{"formula": "Sc6GaTe5", "sg": "C2/m, monoclinic", "xc": "r2SCAN+rVV10", "⟨q_Bader⟩(Sc) [e]": 1.53, "⟨q_Bader⟩(Ga) [e]": -2.13, "⟨q_Bader⟩(Te) [e]": -1.41}
{"formula": "Y3CuTe2", "sg": "C2/m, monoclinic", "xc": "r2SCAN+rVV10", "⟨q_Bader⟩(Y) [e]": 1.64, "⟨q_Bader⟩(Cu) [e]": -1.96, "⟨q_Bader⟩(Te) [e]": -1.48}
{"formula": "La2Ni3RhGe4", "sg": "P-4m2, tetragonal", "xc": "r2SCAN", "⟨q_Bader⟩(La) [e]": 1.55, "⟨q_Bader⟩(Ni) [e]": -0.41, "⟨q_Bader⟩(Rh) [e]": -0.73, "⟨q_Bader⟩(Ge) [e]": -0.29}
{"formula": "Mg2Rh3As", "sg": "R-3m", "xc": "r2SCAN", "⟨q_Bader⟩(Mg) [e]": 1.60, "⟨q_Bader⟩(Rh) [e]": -0.99, "⟨q_Bader⟩(As) [e]": -0.23}
{"formula": "Pd2GaAl2", "sg": "P-3m1, trigonal", "xc": "r2SCAN", "⟨q_Bader⟩(Pd) [e]": -1.98, "⟨q_Bader⟩(Ga) [e]": 0.45, "⟨q_Bader⟩(Al) [e]": 1.75}
{"formula": "FeCo2Ni9", "sg": "P4/mmm, tetragonal", "xc": "r2SCAN", "⟨q_Bader⟩(Fe) [e]": 0.52, "⟨q_Bader⟩(Co) [e]": 0.23, "⟨q_Bader⟩(Ni) [e]": -0.11}
{"formula": "K2Cd3SnP4", "sg": "Cm, monoclinic", "xc": "r2SCAN+rVV10", "⟨q_Bader⟩(K) [e]": 0.78, "⟨q_Bader⟩(Cd) [e]": 0.56, "⟨q_Bader⟩(Sn) [e]": 0.96, "⟨q_Bader⟩(P) [e]": -1.05}
{"formula": "PdSb2S4", "sg": "P21/c, monoclinic", "xc": "r2SCAN+rVV10", "⟨q_Bader⟩(Pd) [e]": 0.39, "⟨q_Bader⟩(Sb) [e]": 1.23, "⟨q_Bader⟩(S) [e]": -0.71}
{"formula": "Cs3GaP2", "sg": "P21/c, monoclinic", "xc": "r2SCAN+rVV10", "⟨q_Bader⟩(Cs) [e]": 0.71, "⟨q_Bader⟩(Ga) [e]": 0.59, "⟨q_Bader⟩(P) [e]": -1.37}
{"formula": "C16H12CoN2O6", "sg": "P21/c", "xc": "r2SCAN+rVV10", "⟨q_Bader⟩(N) [e]": -1.28, "⟨q_Bader⟩(H) [e]": 0.28, "⟨q_Bader⟩(Co) [e]": 1.48, "⟨q_Bader⟩(C) [e]": 0.33, "⟨q_Bader⟩(O) [e]": -1.26}
{"formula": "AgPt(PO4)2", "sg": "P-1", "xc": "r2SCAN", "⟨q_Bader⟩(Ag) [e]": 0.95, "⟨q_Bader⟩(Pt) [e]": 1.92, "⟨q_Bader⟩(P) [e]": 3.86, "⟨q_Bader⟩(O) [e]": -1.32}
{"formula": "Hf4CoP", "sg": "P4/mcc", "xc": "r2SCAN", "⟨q_Bader⟩(Hf) [e]": 0.87, "⟨q_Bader⟩(Co) [e]": -1.83, "⟨q_Bader⟩(P) [e]": -1.63}
{"formula": "K3HoTm2S6", "sg": "C2/m", "xc": "r2SCAN+rVV10", "⟨q_Bader⟩(K) [e]": 0.80, "⟨q_Bader⟩(Ho) [e]": 1.97, "⟨q_Bader⟩(Tm) [e]": 1.99, "⟨q_Bader⟩(S) [e]": -1.39}
{"formula": "Li3MgHg2", "sg": "P-3m1", "xc": "r2SCAN", "⟨q_Bader⟩(Li) [e]": 0.86, "⟨q_Bader⟩(Mg) [e]": 1.36, "⟨q_Bader⟩(Hg) [e]": -1.96}
{"formula": "Cu3Si", "sg": "P63/mmc, hexagonal", "xc": "r2SCAN", "⟨q_Bader⟩(Cu) [e]": -0.01, "⟨q_Bader⟩(Si) [e]": 0.02}
{"formula": "Na4HfO4", "sg": "P-1, triclinic", "xc": "r2SCAN", "⟨q_Bader⟩(Na) [e]": 0.86, "⟨q_Bader⟩(Hf) [e]": 2.42, "⟨q_Bader⟩(O) [e]": -1.47}
{"formula": "RbNb3O8", "sg": "Pmmn, orthorhombic", "xc": "r2SCAN", "⟨q_Bader⟩(Rb) [e]": 0.90, "⟨q_Bader⟩(Nb) [e]": 2.83, "⟨q_Bader⟩(O) [e]": -1.17}
{"formula": "ZrSi2", "sg": "Fddd", "xc": "r2SCAN", "⟨q_Bader⟩(Zr) [e]": 1.38, "⟨q_Bader⟩(Si) [e]": -0.69}
{"formula": "CdMo6S8", "sg": "R-3, rhombohedral", "xc": "r2SCAN", "⟨q_Bader⟩(Cd) [e]": 1.00, "⟨q_Bader⟩(Mo) [e]": 1.03, "⟨q_Bader⟩(S) [e]": -0.90}
{"formula": "RaAl2S4", "sg": "Cccm, orthorhombic", "xc": "r2SCAN+rVV10", "⟨q_Bader⟩(Ra) [e]": 1.59, "⟨q_Bader⟩(Al) [e]": 2.35, "⟨q_Bader⟩(S) [e]": -1.57}
{"formula": "Ba2Ti6O11N2", "sg": "Cm, monoclinic", "xc": "r2SCAN", "⟨q_Bader⟩(Ba) [e]": 1.64, "⟨q_Bader⟩(Ti) [e]": 2.26, "⟨q_Bader⟩(O) [e]": -1.26, "⟨q_Bader⟩(N) [e]": -1.53}
{"formula": "LaY2P3", "sg": "Immm, orthorhombic", "xc": "r2SCAN", "⟨q_Bader⟩(La) [e]": 1.70, "⟨q_Bader⟩(Y) [e]": 1.87, "⟨q_Bader⟩(P) [e]": -1.81}
{"formula": "CrPt8Cu2", "sg": "C2/m", "xc": "r2SCAN", "⟨q_Bader⟩(Cr) [e]": 1.20, "⟨q_Bader⟩(Pt) [e]": -0.26, "⟨q_Bader⟩(Cu) [e]": 0.42}
{"formula": "LiCa7Ge3H3", "sg": "Pnma, orthorhombic", "xc": "r2SCAN", "⟨q_Bader⟩(Li) [e]": 0.86, "⟨q_Bader⟩(Ca) [e]": 1.34, "⟨q_Bader⟩(Ge) [e]": -2.58, "⟨q_Bader⟩(H) [e]": -0.83}
{"formula": "CaMg2Rh2", "sg": "P4/mbm, tetragonal", "xc": "r2SCAN", "⟨q_Bader⟩(Ca) [e]": 1.27, "⟨q_Bader⟩(Mg) [e]": 1.51, "⟨q_Bader⟩(Rh) [e]": -2.14}
{"formula": "K2SO4", "sg": "Pnma", "xc": "r2SCAN", "⟨q_Bader⟩(K) [e]": 0.89, "⟨q_Bader⟩(S) [e]": 4.05, "⟨q_Bader⟩(O) [e]": -1.45}
{"formula": "PuPt2", "sg": "Fd-3m", "xc": "r2SCAN", "⟨q_Bader⟩(Pu) [e]": 1.40, "⟨q_Bader⟩(Pt) [e]": -0.70}
{"formula": "Hf3CuZn2", "sg": "P4/mmm", "xc": "r2SCAN", "⟨q_Bader⟩(Hf) [e]": 1.15, "⟨q_Bader⟩(Cu) [e]": -1.26, "⟨q_Bader⟩(Zn) [e]": -1.09}
{"formula": "TiNbCu", "sg": "P21/m, monoclinic", "xc": "r2SCAN", "⟨q_Bader⟩(Ti) [e]": 1.10, "⟨q_Bader⟩(Nb) [e]": -0.19, "⟨q_Bader⟩(Cu) [e]": -0.91}
{"formula": "Mg2RhPt3Si4", "sg": "P-4m2, tetragonal", "xc": "r2SCAN", "⟨q_Bader⟩(Mg) [e]": 1.67, "⟨q_Bader⟩(Rh) [e]": -0.88, "⟨q_Bader⟩(Pt) [e]": -2.16, "⟨q_Bader⟩(Si) [e]": 1.01}
{"formula": "Au8Zn3Al2", "sg": "Cmmm, orthorhombic", "xc": "r2SCAN", "⟨q_Bader⟩(Au) [e]": -0.73, "⟨q_Bader⟩(Zn) [e]": 0.62, "⟨q_Bader⟩(Al) [e]": 1.97}
{"formula": "Ta2MoO6", "sg": "P42/mnm, tetragonal", "xc": "r2SCAN+U", "⟨q_Bader⟩(Ta) [e]": 2.96, "⟨q_Bader⟩(Mo) [e]": 1.69, "⟨q_Bader⟩(O) [e]": -1.27}